Simulation summary

formula & symmetry & case & functional & remark & result \\
\hline
RbNaZn$_2$Sb$_2$ & P-3m1 & - & r2SCAN+rVV10 & - & formation energy per atom -0.44 eV/atom \\
C6H4ClNO & P21 & +2% biaxial strain in the (100) plane, other dimensions held & HSE06+D3(BJ) & - & calculated band gap 2.19 eV \\
KNbS$_2$ & P6$_3$/mmc & p-type conduction & HSE06 with spin–orbit coupling & - & S at carrier concentration 1e+18 cm⁻³ and T = 300 K 409 μV K⁻¹; S at carrier concentration 1e+19 cm⁻³ and T = 300 K 218 μV K⁻¹; S at carrier concentration 1e+21 cm⁻³ and T = 300 K 42 μV K⁻¹ \\
Cu3Au-type Pt$_3$In & - & - & SG4 & without LO-TO splitting & top zone-centre optical mode 190 cm-1 \\